| crystal | space group | case | method | remark | substitution energy [eV] |
|---|---|---|---|---|---|
| ScHf2Al9 | P4/mmm | Pb substituting for Al (site 4 of 4), 1 in 36 | r²SCAN+SOC | doubtful: it includes the strain energy of another functional's geometry | 1.72 |
| Ti$_{2}$PdAl$_{8}$ | P4/mmm, No. 123 | hafnium-for-titanium substitution (Hf$_{Ti}$), sublattice concentration 1/8 | r2SCAN | - | 0.00 |
| Hf$_{3}$Si$_{2}$ | P4/mbm, No. 127 | cadmium-for-hafnium substitution (Cd$_{Hf}$) (6-fold site), sublattice concentration 1/18 | r2SCAN | - | 3.09 |
| TaWSi | Pnma, No. 62 | niobium-for-tantalum substitution (Nb$_{Ta}$), sublattice concentration 1/8 | WC | doubtful: it includes the strain energy of another functional's geometry | -0.14 |